Simulation summary

Crystal & Space group & Functional & Unit cell volume [Å³] & Number of formula units Z \\
\hline
tetragonal Ba$_2$SrTl & I4/m, tetragonal & r2SCAN+rVV10 & 1440 & 8 \\